Simulation summary

Crystal  Space group  Method  Remark  Result
Ga4CO4  Cmc21  vdW-DF2  -  unit-cell volume 534.1 Å³; number of atoms in the cell 36
tantala (Ta₂O₅)  Pmmn  DFT (PBEsol)  -  unit-cell volume (14 atoms) 193.5 Å³; volume per atom 13.82 Å³
CsRb2TeF  P4/mmm  r2SCAN+rVV10  -  unit-cell volume 174.3 Å³; number of formula units Z 1
CuIn₂Co  P4/mmm  HSE12s  not the ground state; doubtful: it relaxed to a cell whose proportions differ from the given one's by over 8%  unit-cell volume 71.39 Å³; number of formula units Z 1
3R-zirconium dichloride  R3m  r2SCANh  -  unit-cell volume (hexagonal axes, 9 atoms) 202.2 Å³; volume per atom 22.47 Å³
La3Al5O12  Ia-3d  r2SCAN meta-GGA  -  unit-cell volume (160 atoms) 1907 Å³; volume per atom 11.92 Å³
Cd₇HgTe₈  F4̄3m  r2SCAN+rVV10  -  unit-cell volume 2216 Å³; number of formula units Z 4
La2Cu4ZnSi3  P-4m2  r2SCAN meta-GGA  -  unit-cell volume 172.4 Å³; number of formula units Z 1
Ga₂Ti₆Se  Fm3̄m  r2SCAN+SOC  -  unit-cell volume (Z = 4) 638.6 Å³; volume per atom 17.74 Å³
MoZn₃₅O₃₆  P3m1  r2SCAN meta-GGA  -  unit-cell volume 861.8 Å³; number of formula units Z 1
Cs2TiO3  Cmcm  HSE06 hybrid DFT  -  unit-cell volume 566.2 Å³; number of atoms in the cell 24; volume per atom 23.59 Å³
Pt₃Ge₅  P6₃/mmc  r2SCAN meta-GGA  -  unit-cell volume (Z = 2) 285.9 Å³
diamond cubic tin  -  GFN1-xTB (tight binding)  -  unit-cell volume (8 atoms) 275.4 Å³; volume per atom 34.43 Å³
ZnEuLa₂O₅  I4/mcm  r2SCAN meta-GGA  -  unit-cell volume 529.6 Å³; number of formula units Z 4
CuAlS2  Pmc21  r2SCAN+rVV10  -  unit-cell volume (Z = 2) 145.4 Å³
SnCo₂Mn₄Si  P4̄m2  PET-OMat-S (machine-learned potential)  -  unit-cell volume 98.20 Å³; number of formula units Z 1